DFT results

formula	space group	method	ΔHf [eV/atom]
PtGeIr2S4	Cc	r2SCAN meta-GGA	-0.48
silver selenide Ag4Se	I4/m	r2SCAN meta-GGA	0.00